First-principles data

We ran r2SCAN on the (116) surface of LiMg4RhF12 (I41md) (remark: may be polar) and found that its E_surf is 0.94 J/m^2.
We ran r2SCAN+rVV10 on Fm-3m ScAs(100) on I41/amd Mg2NF(001) and found that its shortest interatomic distance across the interface is 2.15 Å and its interface dipole is 1.03 eV.